At the HISS+SOC level, tetragonal AgBaSi$_{3}$ (space group I4mm) shows a unit cell volume of 207.3 Å³ and a number of atoms in the cell of 10.
According to r2SCAN meta-GGA, Sc4Co2CuGa (space group R-3m) has a unit cell volume (hexagonal axes, 24 atoms) of 404.6 Å³.
At the GGA-PBEsol level, Pd (space group Fm-3m) shows a unit-cell volume of 58.17 Å³ and a number of atoms in the cell of 4.
According to r2SCAN meta-GGA, BiO2 (space group C2/c) has a unit cell volume of 342.9 Å³ and a number of atoms in the cell of 24.
At the vdW-DF3-opt2 level, orthorhombic Al$_{3}$MgBa (space group F222) shows a unit cell volume (20 atoms) of 498.8 Å³.
According to GGA-PBEsol, tetragonal CrW$_{2}$ZrN$_{2}$ (space group P4mm) has a unit cell volume of 70.72 Å³ and a number of formula units Z of 1.
According to r2SCAN+rVV10, La2OSeF2 (space group R-3m) has a cell volume V (hexagonal axes) of 658.9 Å³ and a number of atoms in the cell of 36.
According to HSE06 hybrid DFT, Zn3Te2Se (space group Immm) has a unit cell volume of 265.6 Å³ and a number of formula units Z of 2.
At the DFT-LDA level, monoclinic TlRbTeSe$_{4}$ (space group Cm) shows a unit cell volume (14 atoms) of 399.2 Å³.
At the r2SCAN meta-GGA level, orthorhombic CdPt$_{2}$Sc (space group Fmmm) shows a cell volume V of 271.6 Å³ and a number of atoms in the cell of 16.
According to r2SCAN+rVV10, monoclinic Sc$_{3}$Li$_{2}$NaN$_{3}$Cl$_{3}$ (space group Cm) has a unit cell volume of 353.5 Å³ and a number of formula units Z of 2.
At the AM05 level, monoclinic NbAsP (space group C2/m) shows a unit cell volume of 201.3 Å³, a number of formula units Z of 4 and a volume per atom of 16.78 Å³.
According to SevenNet-l3i5 (machine-learned potential), tetragonal Al$_{2}$Ir$_{2}$Fe$_{2}$CrTi (space group P-4m2) (remark: not the ground state) has a cell volume (8 atoms) of 104.4 Å³.
According to HSE06 hybrid DFT, orthorhombic CdMgH$_{4}$F$_{8}$ (space group F222) has a conventional cell volume of 530.4 Å³ and a number of atoms in the cell of 56.
At the BLYP level, AlCl₃ (space group C2/m) (remark: it relaxed far from the starting structure) shows a conventional cell volume (16 atoms) of 689.3 Å³.
According to GGA-PBE, trigonal ZnCdS$_{2}$ (space group P3m1) has a cell volume of 92.24 Å³ and a number of atoms in the cell of 4.
At the SevenNet-l3i5+D3(BJ) (machine-learned potential) level, Sb₄SeSTe₄ (space group Pm) shows a cell volume V (10 atoms) of 296.0 Å³.
At the r2SCAN meta-GGA level, rhombohedral Cr$_{2}$NiTe$_{3}$ (space group R-3c) shows a volume of the conventional unit cell (hexagonal axes) of 789.8 Å³ and a number of atoms in the cell of 36.
According to r2SCAN meta-GGA, rhombohedral Bi$_{2}$Hf$_{3}$ (space group R-3m) has a volume of the unit cell (hexagonal axes, 30 atoms) of 751.5 Å³.
At the r2SCAN meta-GGA level, tetragonal Ga$_{2}$MgTh$_{2}$ (space group P4/mbm) shows a cell volume V (10 atoms) of 251.5 Å³.
According to r2SCAN meta-GGA, monoclinic Si$_{3}$C$_{2}$Ge (space group Cm) has a unit cell volume of 317.6 Å³ and a number of formula units Z of 4.
At the r2SCAN+D3(BJ) level, trigonal Al$_{4}$Se$_{3}$S (space group P3m1) shows a conventional cell volume of 384.5 Å³ and a number of atoms in the cell of 16.
At the r2SCAN meta-GGA level, Ti2CSe (space group P63/mmc) shows a cell volume of 107.4 Å³ and a number of atoms in the cell of 8.
At the r2SCAN meta-GGA level, trigonal LaLi$_{3}$As$_{2}$ (space group P-3m1) shows a unit cell volume (Z = 1) of 115.6 Å³.